DFT results

When Al10Ge2O19 in P1 is calculated with r²SCAN, the net magnetization is 0.00 μB per atom.
When Ce2H2BrCl3 in P3m1 is calculated with r2SCAN+rVV10, the occupied Br 4p band center relative to the valence band maximum is -3.66 eV, the chlorine 3p occupation number per atom is 5.3 and the occupied Cl 3p band center relative to the valence band maximum is -4.42 eV.